{"formula": "β-lithium aluminide", "xc": "r2SCAN meta-GGA", "unit cell volume (16 atoms) [Å³]": 255.1, "volume per atom [Å³]": 15.94}
{"formula": "triclinic C6H14N4O4Te2", "sg": "P-1, no. 2", "xc": "rVV10", "cell volume [Å³]": 349.4, "number of atoms in the cell": 30, "volume per atom [Å³]": 11.65}
{"formula": "tetragonal La2PbTiO6", "sg": "I4/m, no. 87", "xc": "MACE-MPA-0 (machine-learned potential)", "unit cell volume [Å³]": 299.7, "number of atoms in the cell": 20}
{"formula": "ZrSPo", "sg": "Pnma", "xc": "DFT-LDA", "unit cell volume [Å³]": 314.1, "number of formula units Z": 4}
{"formula": "orthorhombic CuGe3Se4", "sg": "Pmn21, no. 31", "xc": "r2SCAN meta-GGA", "cell volume [Å³]": 367.4, "number of atoms in the cell": 16}
{"formula": "orthorhombic ZrCoSi3", "sg": "Cmmm, no. 65", "xc": "SevenNet-0 (machine-learned potential)", "volume of the conventional unit cell [Å³]": 300.8, "number of atoms in the cell": 20}
{"formula": "rhombohedral silicon", "sg": "R-3m, no. 166", "xc": "SOGGA", "volume of the unit cell (hexagonal axes) [Å³]": 123.7, "number of atoms in the cell": 9}
{"formula": "orthorhombic bismuth niobate", "sg": "Cmcm, no. 63", "xc": "DFT (PBEsol)", "conventional cell volume [Å³]": 419.3, "number of atoms in the cell": 24}
{"formula": "SrCd3F8", "sg": "Pm-3m", "xc": "DFT (PBEsol)", "cell volume [Å³]": 165.5, "number of formula units Z": 1}
{"formula": "CaRh2O4", "sg": "Pnma", "xc": "r2SCANh", "unit cell volume (Z = 4) [Å³]": 300.4}
{"formula": "tetragonal Ca2FeIr4Si3", "sg": "P-4m2, no. 115", "xc": "r2SCAN meta-GGA", "conventional cell volume [Å³]": 167.7, "number of formula units Z": 1}
{"formula": "monoclinic calcium dialuminate", "sg": "C2/c, no. 15", "xc": "DFT (PBEsol)", "volume of the conventional unit cell (Z = 4) [Å³]": 597.1, "volume per atom [Å³]": 12.44}
{"formula": "monoclinic barium bromosilicate", "sg": "C2/c, no. 15", "xc": "r2SCAN+rVV10", "unit cell volume [Å³]": 1711, "number of atoms in the cell": 64}
{"formula": "patrónite (vanadium tetrasulfide)", "xc": "r2SCAN+rVV10", "unit cell volume [Å³]": 840.8, "number of atoms in the cell": 40}
{"formula": "LaTaO4", "sg": "I41/amd", "xc": "PET-OMAD-S+D3(BJ) (machine-learned potential)", "volume of the conventional unit cell (Z = 4) [Å³]": 395.7}
{"formula": "monoclinic V3Te2Se4", "sg": "Cm, no. 8", "xc": "rev-vdW-DF2", "cell volume (Z = 2) [Å³]": 381.0}
{"formula": "rhombohedral Zn7S2Se5", "sg": "R3m, no. 160", "xc": "Stillinger-Weber (force field)", "cell volume V (hexagonal axes, 42 atoms) [Å³]": 920.4, "volume per atom [Å³]": 21.91}
{"formula": "tetragonal V2RuRh9", "sg": "P4/mmm, no. 123", "xc": "r2SCAN meta-GGA", "volume of the conventional unit cell [Å³]": 162.5, "number of atoms in the cell": 12}
{"formula": "hexagonal Y2Co6Al3B", "sg": "P-6m2, no. 187", "xc": "DFT (PBEsol)", "cell volume [Å³]": 160.8, "number of formula units Z": 1}
{"formula": "HfTiVN3", "sg": "P3m1", "xc": "r2SCAN+SOC", "unit cell volume (Z = 1) [Å³]": 59.70}
{"formula": "face-centered cubic lead", "xc": "TPSS", "unit cell volume (4 atoms) [Å³]": 123.3}
{"formula": "Na2BrF", "sg": "P4/mmm", "xc": "vdW-DF-cx", "unit cell volume [Å³]": 85.85, "number of atoms in the cell": 4}
{"formula": "BaCdGa", "sg": "P63/mmc", "xc": "r2SCAN meta-GGA", "conventional cell volume [Å³]": 184.5, "number of formula units Z": 2}
{"formula": "monoclinic Gd2Ni2O5", "sg": "P21/m, no. 11", "xc": "r2SCAN meta-GGA", "volume of the conventional unit cell (Z = 2) [Å³]": 214.0}
{"formula": "rhombohedral ordered In0.4Ga0.6Sb", "sg": "R3m, no. 160", "xc": "DFT (PBEsol)", "volume of the conventional unit cell (hexagonal axes, 30 atoms) [Å³]": 928.8, "volume per atom [Å³]": 30.96}
{"formula": "hexagonal Ta4Ni3", "sg": "P6/mmm, no. 191", "xc": "DFT (PBEsol)", "volume of the unit cell [Å³]": 100.4, "number of formula units Z": 1, "volume per atom [Å³]": 14.35}
{"formula": "Be2(BO3)F", "sg": "R32", "xc": "r2SCAN meta-GGA", "volume of the unit cell (hexagonal axes) [Å³]": 212.7, "number of atoms in the cell": 21}
{"formula": "orthorhombic Cd9Li", "sg": "Pmmm, no. 47", "xc": "r2SCAN meta-GGA", "cell volume (Z = 1) [Å³]": 210.3}
{"formula": "AgAl3", "sg": "I4/mmm", "xc": "PET-OMat-S (machine-learned potential)", "cell volume V (8 atoms) [Å³]": 136.0}
{"formula": "SrTh2O4(O2)", "sg": "P63/mmc", "xc": "r2SCAN meta-GGA", "cell volume V (Z = 2) [Å³]": 271.4}
{"formula": "triclinic SrHf15O31", "sg": "P1, no. 1", "xc": "r2SCAN meta-GGA", "unit cell volume (Z = 1) [Å³]": 564.5}
{"formula": "monoclinic CoPdSi2", "sg": "P21, no. 4", "xc": "DFT (PBE)", "unit-cell volume (8 atoms) [Å³]": 100.9, "volume per atom [Å³]": 12.62}